DFT results

Compound  Space group  System  Functional  Result
Na2H4O2BrI  #25  -  HSE06+BSE  electron–hole binding energy of the lowest direct excitonic state 0.597 eV; energy of the first bright exciton 4.204 eV; n at 589 nm including e–h interaction 1.815
AlB4N5  #119  -  HSE06+BSE  electron–hole binding energy of the lowest direct excitonic state 0.381 eV; n at 589 nm including e–h interaction 2.147
magnesium diarsenate  #2  -  HSE06+BSE  electron–hole binding energy of the lowest direct excitonic state 1.144 eV; energy of the first bright exciton 4.015 eV; n at 589 nm including e–h interaction 1.815
Al2GaScN4  #156  under uniaxial strain of +1% in the [0001] direction, other dimensions fixed  HSE06+BSE  electron–hole binding energy of the lowest direct excitonic state 0.308 eV; energy of the first bright exciton 3.912 eV; n at 589 nm including e–h interaction 2.423